Calculated properties

wurtzite LiBr [P63mc]
functional: r2SCAN+rVV10
relative energy of the rock-salt form: -13 meV per atom